First-principles data

PBE predicts that BaGd2PdO5 (space group P4/mbm, tetragonal) has a unit cell volume of 262.1 Å³, a number of atoms in the cell of 18 and a volume per atom of 14.56 Å³. r2SCAN predicts that Y4As3Bi (space group Cmmm, orthorhombic) has a unit cell volume (Z = 2) of 421.3 Å³. r²SCAN+U gives LaCoO3 (lanthanum cobaltate) (space group C2/c, monoclinic) a unit cell volume (Z = 4) of 232.2 Å³. PBE gives ordered Cd0.25Zn0.75O (space group R3m, rhombohedral) a unit cell volume (hexagonal axes, 24 atoms) of 322.8 Å³. MACE-MPA-0 (machine-learned potential) gives Pb3Sn2TiO9 (space group Pm, monoclinic) a unit cell volume of 208.7 Å³ and a number of atoms in the cell of 15. r2SCAN gives ScZn17Al (space group R3m) a unit cell volume (hexagonal axes) of 860.1 Å³ and a number of formula units Z of 3. r2SCAN gives Zn4CO (space group P1, triclinic) a unit cell volume (Z = 12) of 958.3 Å³. r2SCAN gives Sn3Nb7O20 (space group C2/c, monoclinic) a unit cell volume (Z = 4) of 1552 Å³. PBE gives KZnAs (space group P-6m2, hexagonal) a unit cell volume of 82.35 Å³, a number of formula units Z of 1 and a volume per atom of 27.45 Å³. r2SCAN gives VCr2Rh9 (space group P-3m1, trigonal) a unit cell volume (12 atoms) of 162.1 Å³ and a volume per atom of 13.51 Å³. PBE+D3(BJ) predicts that ScVBr6 (space group P-31m, trigonal) has a unit cell volume (Z = 1) of 233.2 Å³ and a volume per atom of 29.16 Å³. r²SCAN+rVV10 predicts that Ag2CuO(SeO3) (space group P-1, triclinic) has a unit cell volume of 887.0 Å³, a number of atoms in the cell of 64 and a volume per atom of 13.86 Å³. PBEsol gives Ca2PdNiZn (space group Imm2, orthorhombic) a unit cell volume (10 atoms) of 195.8 Å³ and a volume per atom of 19.58 Å³. r2SCAN predicts that Pt3Al4Si4 (space group Ibam, orthorhombic) has a unit cell volume (Z = 4) of 717.2 Å³ and a volume per atom of 16.30 Å³. PBEsol predicts that RuCo2NiSi8 (space group C2/m) has a unit cell volume (Z = 2) of 315.5 Å³. r2SCAN predicts that Ni2AlZr2N5 (space group Pc, monoclinic) has a unit cell volume of 876.0 Å³ and a number of atoms in the cell of 80.